Computed values

According to r²SCAN, Cd₂Pt (space group Cmcm) has a ρ(300 K) of 7.9 uOhm cm.

At the GGA-PBEsol level, PdTiSi (space group P6̄m2) shows a ρ(300 K) of 27.6 uOhm cm.

At the GGA-PBEsol level, Al₃TaTi₂ (space group P3̄m1) shows a ρ(300 K) of 38.4 uOhm cm.

At the r²SCAN level, SnLa₃O (space group Pm3̄m) shows a ρ(300 K) of 42.4 uOhm cm.

According to r²SCAN, Y₂Si₃ (space group Imm2) has a ρ(300 K) of 50.1 uOhm cm.

According to GGA-PBEsol, AuCa₂B (space group R3m) has a ρ(300 K) of 29.0 uOhm cm.

According to r²SCAN, Y2Cu3Ga5 (space group P4mm) has a ρ(300 K) of 17.1 uOhm cm.

According to GGA-PBEsol, VZr₂C₂N (space group P3̄m1) has a ρ(300 K) of 55.1 uOhm cm.

At the r²SCAN level, Cu₂RhZr (space group I4/mmm) shows a ρ(300 K) of 12.0 uOhm cm.

At the PBEsol with spin–orbit coupling level, Al₂Pt₃Sr (space group P6/mmm) shows a ρ(300 K) of 13.0 uOhm cm.

At the GGA-PBEsol level, Al₃NiTa₂ (space group P6₃/mmc) (at p = 20 GPa) shows a ρ(300 K) of 11.8 uOhm cm.

According to GGA-PBEsol, PdNi₂ (space group Immm) has a ρ(300 K) of 2.3 uOhm cm.

According to r²SCAN, Au5In (space group R32) has a ρ(300 K) of 9.8 uOhm cm.

According to r²SCAN, Ti₆CN₂ (space group P4₂/mnm) has a ρ(300 K) of 29.0 uOhm cm.

According to r²SCAN, NiTeSe (space group P3m1) (on the lattice of PdTeSe) has a ρ(300 K) of 39.9 uOhm cm.

According to r²SCAN, Mo₅WC₆ (space group P6̄m2) has a ρ(300 K) of 9.4 uOhm cm.